Calculated properties

KHBr2 (space group R-3m, No. 166); r²SCAN; enthalpy of formation -1.2 eV per atom
hexagonal Sc3In; vdW-DF-cx; enthalpy of formation -0.3 eV per atom
PbSi7C3Ge5 (space group R3m, No. 160); GGA-PBEsol; enthalpy of formation 0.4 eV per atom
Ga5N2As3 (space group Imm2); GGA-PBEsol; enthalpy of formation -0.2 eV per atom
Mn2Co2NiPtGa2 (space group P-4m2, No. 115); r²SCAN; enthalpy of formation -0.4 eV per atom
KBiCu2S3 (space group P-1); r2SCAN+rVV10; enthalpy of formation -0.6 eV per atom
Ga5AlSb6 (space group P3m1, No. 156); r²SCAN; enthalpy of formation -0.2 eV per atom
Ni3Ru3Al4Te2 (space group P-4m2, No. 115); HSE; enthalpy of formation -0.6 eV per atom
ZnTa2N4 (space group Fd-3m, No. 227); r²SCAN; enthalpy of formation -1.0 eV per atom
Ti2PdAuAl2 (space group P-6m2, No. 187); r²SCAN; enthalpy of formation -0.6 eV per atom
Co2VSi2 (space group I4/mmm); MS2 (remark: doubtful: it includes the strain energy of another functional's geometry); enthalpy of formation -0.2 eV per atom
Ru2RhGe3 (space group P212121, No. 19); r²SCAN; enthalpy of formation -0.3 eV per atom
Cs3Rh2O6 (space group R-3, No. 148); r²SCAN; enthalpy of formation -1.2 eV per atom
BiGaO4 (space group Cmmm, No. 65); r²SCAN; enthalpy of formation -1.3 eV per atom
wurtzite-stannite Cu2CdGeS4; HSE; enthalpy of formation -0.5 eV per atom
Na2UO3 (space group C2/m); r2SCAN+U; enthalpy of formation -2.7 eV per atom